Calculated properties

| formula | symmetry | case | method | remark | result |
|---|---|---|---|---|---|
| CaCuP2O7 | #2 | - | r2SCAN+U | - | average Bader volume per Ca atom 12.0 Å³; average Bader volume per Cu atom 10.2 Å³; average Bader volume per P atom 2.8 Å³; average Bader volume per O atom 14.2 Å³ |
| In2Sb2SeSTe4 | #10 | - | LDA | - | volume 28 Å³ per atom |
| LaTiAsO | #129 | - | r²SCAN | - | width of the energy range where the principal components of Re ε differ in sign 0.49 eV; ⟨ε2^inter⟩ (800–2500 nm) 4.5 |
| TaN(11-20) [P-6m2] deposited on AgInS2(103), lattice match 2 | - | - | r2SCAN+rVV10 | - | minimum interfacial distance 2.30 angstrom; interface dipole Δ -0.984 eV |
| amorphous 54.3HfO2-30.9ZrO2-6.4Lu2O3-8.5TiO2 (mol%) | - | - | r2SCAN+rVV10 | a learned potential made the glass; this method failed its lab check; its conductivities tend to be low | Allen–Feldman κ at 100 K 0.410 W/(m K); Allen–Feldman κ at 150 K 0.577 W/(m K); Allen–Feldman κ at 200 K 0.705 W/(m K); Allen–Feldman κ at 250 K 0.797 W/(m K); Allen–Feldman κ at 400 K 0.946 W/(m K); Allen–Feldman κ at 500 K 0.992 W/(m K) |
| Y8Ta8N16H | #187 | spin-restricted | r²SCAN | - | volume 12 Å³ per atom |
| amorphous 45HfO2-28SiO2-18MgO-9TiO2 (mol%) | - | - | r2SCAN+rVV10 | a learned potential made the glass | Cahill-Pohl minimum thermal conductivity at 300 K 0.98 W/(m K); high-temperature k_min from the Cahill model 1.1 W/(m K); vL 5.06 km s⁻¹; transverse elastic wave velocity 2.72 km s⁻¹ |
| CuAg5Sn2Sb2 | #6 | - | PET-OMat-S (machine-learned potential) | - | ΔEf 0.0 eV/atom |
| Sc3GaN4 | #12 | Si_Ga center, 1 out of 4 | GAM | - | substitution energy E_sub 0.0 eV |
| AgScTiS4 | Imma | - | r²SCAN | - | Ag phonon band center 89 cm-1; Sc phonon band center 198 cm-1; Ti phonon band center 176 cm-1; S phonon band center 246 cm-1 |
| Pd2ZrIn | #194 | - | r²SCAN | - | per-atom electron population of the occupied In(5p) states 2.3; normalized first moment of the occupied In 5p projected density of states about EF -2.84 eV |
| HfP2S6 | #146 | evaluated at temperature T = 600 K | r2SCAN+rVV10 | - | a-axis κph within one 100 nm crystallite 2.4 W/(m K); κL along b in a single 100 nm grain 2.4 W/(m K); grain-interior phonon thermal conductivity parallel to c at 100 nm grain size 0.52 W/(m K) |
| MgZnSe2 | P-4m2 | neutral Mg vacancy, Mg-rich | r2SCAN+rVV10 | - | formation energy without structural relaxation 5.53 eV; total magnetic moment change ΔM 2 μ_B |
| VMn2Ru3 | #123 | - | r²SCAN | - | lightness (L*) 84; color coordinate a* -2; colour coordinate b* 0.00; C* value in CIELAB color space 2 |
| BiAuO3 | #62 | - | r2SCAN+rVV10 | - | r.m.s. amplitude of vibration of oxygen parallel to the a axis at 298 K 0.109 angstrom; root-mean-square displacement of oxygen atoms along b at 298 K 0.085 angstrom; u_rms of O along c at 298 K 0.091 angstrom |
| Ga(HF2)F2 | C2/c | - | r2SCAN+rVV10 | - | effective mass of electrons at an angle of 18° to the crystallographic a axis 0.49 mₑ; electron effective mass in a direction tilted 18 degrees from the perpendicular to the ab plane 0.62 mₑ; electron effective mass me* along the b direction 0.68 mₑ |